First-principles data

| Formula | Space group | Theory | Remark | Stiffness matrix element C11 [GPa] | Stiffness matrix element C12 [GPa] | Stiffness matrix element C13 [GPa] | Stiffness matrix element C33 [GPa] | Stiffness matrix element C44 [GPa] |
|---|---|---|---|---|---|---|---|---|
| NaBrF2 | P63/mmc | PBEsol | doubtful: the cell is unstable against strain in DFT | 36.76 | 13.12 | 20.08 | 70.09 | -5.34 |